First-principles data

[r2SCAN meta-GGA] CuZrHfSi4 in Cmcm, No. 63: electric field gradient (EFG) V_zz at hafnium nuclei = -2.34 ×10²¹ V/m², electric field gradient asymmetry η at the hafnium nucleus = 0.52, size of the Hf NMR quadrupolar coupling C_Q = 191 MHz, Hf NQR frequency ν_NQR (highest line) = 39.7 MHz, electric field gradient (EFG) V_zz at zirconium nuclei = 0.73 ×10²¹ V/m², electric field gradient asymmetry η at the zirconium nucleus = 0.05
[r2SCAN meta-GGA] Zn2Au5 in C2/c, No. 15: electric field gradient (EFG) V_zz at zinc nuclei = 1.90 ×10²¹ V/m², electric field gradient asymmetry η at the zinc nucleus = 0.89, size of the Zn NMR quadrupolar coupling C_Q = 5.60 MHz, Zn NQR frequency ν_NQR (highest line) = 1.51 MHz
[r2SCAN meta-GGA] Ga2Zr5Sb2 in Cmce, No. 64: electric field gradient (EFG) V_zz at gallium nuclei = 3.55 ×10²¹ V/m², electric field gradient asymmetry η at the gallium nucleus = 0.03, size of the Ga NMR quadrupolar coupling C_Q = 14.7 MHz, Ga NQR frequency ν_NQR (highest line) = 7.33 MHz, electric field gradient (EFG) V_zz at antimony nuclei = 6.60 ×10²¹ V/m², electric field gradient asymmetry η at the antimony nucleus = 0.68
[r2SCAN meta-GGA] Au3Rh3Sc2 in Pmmm, No. 47: electric field gradient (EFG) V_zz at scandium nuclei = 0.44 ×10²¹ V/m², electric field gradient asymmetry η at the scandium nucleus = 0.01, size of the Sc NMR quadrupolar coupling C_Q = 2.36 MHz, Sc NQR frequency ν_NQR (highest line) = 0.506 MHz